First-principles data

## Gd3Rh2Cd3 (P-62m)
DFT (r2SCAN) results
states at the Fermi level: 0.51 per eV per atom

## InZnLa4 (C2/m, #12)
DFT (r2SCAN) results
nearest neighbours (La–Zn): 3.23 Å
nearest neighbours (La–In): 3.37 Å

## Hg2Rb2Te2S (C2/m, #12)
r2SCAN+rVV10 shifted to the HSE06 gap results
refractive index at long wavelengths: 2.70
electronic permittivity: 7.31
refractive index at 589 nm: 2.94
birefringence at long wavelengths: 0.429
birefringence at 589 nm: 0.535
onset of direct absorption at 1 per μm: 1.55 eV

## barium trimolybdate (P2_1/c, #14)
DFT (r2SCAN) results
electronic permittivity: 4.38
ionic permittivity: 17.7
refractive index: 2.09
birefringence: 0.270
reflectance below the gap: 0.125
electronic polarisability: 24.5 Å³ per formula unit

## Nb2SnMg2O8 (C2/c, #15)
r2SCAN shifted to the HSE06 gap results
refractive index at long wavelengths: 2.20
electronic permittivity: 4.85
refractive index at 589 nm: 2.30
birefringence at long wavelengths: 0.137
birefringence at 589 nm: 0.164
Abbe number: 16

## Tl3RbS2 (P-4m2), at 0.5 GPa
DFT (r2SCAN) results
lattice constant a: 5.230 Å
lattice constant c: 7.367 Å
density: 6.285 g/cm³
mean distance to the nearest neighbour: 3.191 Å
mean distance from the Tl site to its 4 nearest neighbours: 3.191 Å

## elpasolite-type N2H8NaAlF6, p-type carriers
r2SCAN + SOC results
remark: The holes are so heavy that they may hop rather than move in bands, which the calculation assumes
Seebeck coefficient at 300 K (doping 1e+18 per cm³): 843 μV/K
Seebeck coefficient at 300 K (doping 1e+19 per cm³): 644 μV/K
Seebeck coefficient at 300 K (doping 1e+20 per cm³): 446 μV/K
Seebeck coefficient at 300 K (doping 1e+21 per cm³): 247 μV/K

## Ru2CoBa3O9 (P-3m1, #164)
r2SCAN+U results
bulk over shear modulus: 1.93
longitudinal sound speed: 6.03 km/s
transverse sound speed: 3.34 km/s
mean sound speed: 3.72 km/s
Debye temperature: 470 K
minimum lattice thermal conductivity: 1.3 W/(m K)

## Rh13Ru3 (Amm2, #38), 99Ru Mössbauer spectrum
DFT (r2SCAN) results
mean isomer shift against Ru metal: -0.05 mm/s

## Nb2ZrZnO8 (P2, #3)
DFT (r2SCAN) results
highest polar longitudinal frequency: 840 cm-1

## Sr2Ag5Zn5 (Pmmm)
DFT (r2SCAN) results
elastic constant (C11): 122 GPa
elastic constant (C12): 54.2 GPa
elastic constant (C13): 54.0 GPa
elastic constant (C22): 96.9 GPa
elastic constant (C23): 46.2 GPa
elastic constant (C33): 91.8 GPa

## GaBaSr2 (P4mm, #99)
DFT (PBEsol) results
bulk modulus: 17 GPa